DFT results

According to r2SCAN+rVV10, In2GaBAs4 (No. 25) has a unit cell volume of 181.5 Å³ and a number of formula units Z of 1.
At the r2SCAN+rVV10 level, grumiplucite (Bi2HgS4) (C2/m) shows a unit cell volume of 710.1 Å³ and a number of formula units Z of 4.
According to DFT (PBE), InSbAlAs3 (No. 44) has a unit cell volume of 354.2 Å³ and a number of formula units Z of 2.
According to r2SCAN+U, MnCr2IrO8 (Cmmm) has a unit cell volume of 235.9 Å³ and a number of atoms in the cell of 24.
According to r2SCAN meta-GGA, Er2Mg2Rh (No. 139) has a unit cell volume (Z = 2) of 231.3 Å³ and a volume per atom of 23.13 Å³.
According to DFT (PBEsol), LuFeSi (No. 62) has a unit cell volume (Z = 4) of 183.0 Å³.
At the r2SCAN+D3(BJ) level, As2Sb2Se2STe3 (P-1) shows a unit cell volume of 274.4 Å³ and a number of formula units Z of 1.
At the r2SCAN+rVV10 level, Y6SiTe3Se2 (C2/m) shows a unit cell volume (24 atoms) of 637.9 Å³.
At the PET-MAD-S 1.6 (machine-learned potential) level, InGaTe2 (I222) shows a unit cell volume of 495.5 Å³ and a number of formula units Z of 4.
At the r2SCAN+D4 level, Hg2AsI (No. 160) shows a unit cell volume (hexagonal axes) of 406.9 Å³ and a number of formula units Z of 3.
According to r2SCAN+rVV10, NaMgAs (P4/nmm) has a unit cell volume (Z = 2) of 135.8 Å³.
At the DFT (PBEsol) level, Au7Al3 (No. 12) shows a unit cell volume of 329.8 Å³ and a number of atoms in the cell of 20.
According to r2SCAN+rVV10, TlBiS4 (No. 54) has a unit cell volume of 583.7 Å³, a number of atoms in the cell of 24 and a volume per atom of 24.32 Å³.
At the Stillinger-Weber (force field) level, ZnCdHg2S4 (P-42m) shows a unit cell volume of 189.5 Å³ and a number of formula units Z of 1.
According to DFT-LDA, Co3S4 (No. 227) has a unit cell volume (Z = 8) of 755.5 Å³ and a volume per atom of 13.49 Å³.
At the MACE-MPA-0 (machine-learned potential) level, V7Pt (No. 139) shows a unit cell volume of 216.9 Å³, a number of atoms in the cell of 16 and a volume per atom of 13.56 Å³.